Computed values

DFT (PBEsol) gives V2W2Ge3Si5 (space group Pm, #6) a volume of the conventional unit cell of 163.5 Å³ and a number of atoms in the cell of 12.
DFT (PBEsol) predicts that Pt3PdGe2Si2 (space group Pm, #6) has a volume of the unit cell of 123.7 Å³ and a number of atoms in the cell of 8.
PET-OMat-S+D3(BJ) (machine-learned potential) gives Ga3InTe3S (space group Cm, #8) a cell volume (16 atoms) of 463.2 Å³.
HSE06+D3 gives Na2AuO2 (space group Ibam) a cell volume of 306.6 Å³, a number of atoms in the cell of 20 and a volume per atom of 15.33 Å³.